DFT results

Calculations on Cr1 N6 Nb1 W4 in P-6m2, hexagonal (no spin) with PBEsol (remark: doubtful: the cells may be in different spin or electronic states, so their differences needn't come from the stated change) yield an energy relative to the FM-initialized state of 4.19 meV per Cr atom.